First-principles data

Ta2Nb4Si3C3 [C2/c, #15]
functional: DFT (r2SCAN)
number of 2p electrons per carbon atom in filled states: 3.2
centre of gravity of the occupied C 2p states with respect to the Fermi energy: -4.80 eV

V2Co3Ni [Cmmm, #65], at a pressure of 5 GPa
functional: DFT-PBEsol
lowest q = 0 optical phonon frequency ν_opt (minus sign if imaginary): 157.1 cm⁻¹